{"formula": "La₂O₁₂S₃", "sg": "R3̄c", "xc": "r²SCAN", "effective hole mass parallel to the ab plane [mₑ]": 10, "effective hole mass along the crystallographic c axis [mₑ]": 8.5}